DFT results

Formula  Symmetry  Theory  Position of the reflectivity dip [nm]  Reflectivity at the dip [%]
AsAuLa2  Cmcm  r2SCAN+rVV10  620  30